[r2SCAN] Ba₂Pd₃PtGa₄ (P4̄m2): shear elastic modulus = 12.3 GPa, Young's modulus = 35.0 GPa, transverse contraction ratio = 0.42, density = 8.35 g cm⁻³, bulk modulus (K) = 75.4 GPa, universal anisotropy index A^U = 25